Cd2GeSiAs2P2 in C2 / PET-OMAD-S (machine-learned potential) / cell volume 365.7 Å³ / number of formula units Z 2
Th2MoO4(AsO4)2 in C2/c / DFT-r2SCAN / conventional cell volume 1179 Å³ / number of formula units Z 4
ordered Cu2Sb0.25As0.75 in Amm2 / DFT-PBE / cell volume 360.9 Å³ / number of atoms in the cell 24
Ti3Co2Ni in C2/c / DFT-PBEsol / unit-cell volume 311.1 Å³ / number of atoms in the cell 24 / volume per atom 12.96 Å³
CdThF6 in Fm-3m / PET-MAD-S 1.6 (machine-learned potential) / unit-cell volume (32 atoms) 707.1 Å³
L12 Pt3Sn / DFT (LDA) / cell volume V 62.81 Å³ / number of formula units Z 1
HfRhGa2 in Cmcm / DFT-r2SCAN / unit-cell volume 258.7 Å³ / number of formula units Z 4
MgCuO2 in P4mm / rev-vdW-DF2 / volume of the conventional unit cell 157.3 Å³ / number of formula units Z 3 / volume per atom 13.11 Å³
TiRuB in Pbam / DFT-r2SCAN / unit cell volume (Z = 12) 411.8 Å³ / volume per atom 11.44 Å³
YPt2Pb in P63/mmc / DFT-PBEsol / cell volume 164.0 Å³ / number of atoms in the cell 8
WMoS4 in Cm / PET-OMAD-S+D3(BJ) (machine-learned potential) / conventional cell volume 391.4 Å³ / number of formula units Z 4
K4PbCS in R3m / PBE+D3(BJ) / volume of the unit cell (hexagonal axes, 21 atoms) 733.5 Å³